Simulation summary

According to r²SCAN, from the optical spectrum, LiGe (I41/amd) has a plasma frequency of the conduction electrons of 4.87 eV. At the r²SCAN, from the optical spectrum level, FeCoAlSi (F-43m) shows a plasma frequency of the conduction electrons of 3.38 eV. According to r²SCAN, from the optical spectrum, Pd2GaSb (P-6m2) (wavelength: 633, thickness: 10) has a plasma frequency of the conduction electrons of 6.96 eV. According to r²SCAN, from the optical spectrum, ZnAu2Cs (R-3m) has a plasma frequency of the conduction electrons of 4.71 eV.